When Sr2CuAsN [P21/m] is calculated with r2SCAN, the colour CIELAB (L*) is 62, the colour CIELAB (a*) is 3, the colour CIELAB (b*) is 1 and the colour CIELAB (C*) is 3.
When the Fe_Ga defect in β-Ga₂O₃ (site multiplicity 4, Wyckoff letter i, coordinates 0.34, 0, 0.19) is calculated with HSE06, the zero phonon line (hole capture at charge -1) is 3.66 eV, the relaxation energy (hole capture at charge -1) is 0.99 eV, the mean phonon energy (hole capture at charge -1) is 71 meV, the lower bound on the Huang Rhys factor (hole capture at charge -1) is 13.9, the classical barrier to nonradiative capture (hole capture at charge -1) is 1.79 eV and the emission peak if radiative (hole capture at charge -1) is 2.67 eV.
We ran r2SCAN on CuZn₅ [P6̄2m] (remark: metallic, and in good metals electrons carry most of the heat) and found that its bulk over shear modulus is 1.75, its longitudinal sound speed is 4.88 km/s, its transverse sound speed is 2.78 km/s, its mean sound speed is 3.09 km/s, its Debye temperature is 387 K and its minimum lattice thermal conductivity is 1.0 W/(m K).
We ran r2SCAN on BaRhSn₅ [P4/mmm] and found that its absorption of a small sphere in water (400 to 700 nm) is 13 μm²/μm³ and its absorption of a small sphere in water (700 to 1350 nm) is 3.9 μm²/μm³.
We ran r2SCAN on SrMgRu₂O₈ [P3̄m1] and found that its electron mass (in the ab plane) is 4.2 m_e and its electron mass (along c) is 8.5 m_e.
When Zr₂Ru₅GaB₂ [P4/mbm] is calculated with r2SCAN, the resistivity times mean free path along worst axis is 22.7 ×10⁻¹⁶ Ω m².
We ran r2SCAN + SOC on electrons in LiGaMo2O8 [P-1] (remark: The electrons are so heavy that they may hop rather than move in bands, which the calculation assumes) and found that its Seebeck coefficient at 900 K (doping 1e+18 per cm³) is -806 μV/K, its Seebeck coefficient at 900 K (doping 1e+19 per cm³) is -608 μV/K, its Seebeck coefficient at 900 K (doping 1e+20 per cm³) is -409 μV/K and its Seebeck coefficient at 900 K (doping 1e+21 per cm³) is -208 μV/K.
We ran MACE-MPA-0 (machine-learned potential) on Cd₂Zn₂S₃Se [Cm] and found that its formation energy is -0.70 eV per atom.